[r2SCAN+U] orthorhombic Pu3HfO7 (Cmcm, no. 63): convex hull distance ΔE_hull = 11 meV atom⁻¹, density ρ = 10.81 g/cm3
[r2SCAN+rVV10] trigonal NaAgPtBr6 (P-31c, no. 163): convex hull distance ΔE_hull = 45 meV atom⁻¹, atomization energy per atom = 2.81 eV/atom, density ρ = 5.56 g/cm3, formation enthalpy with spin-orbit coupling = -0.662 eV/atom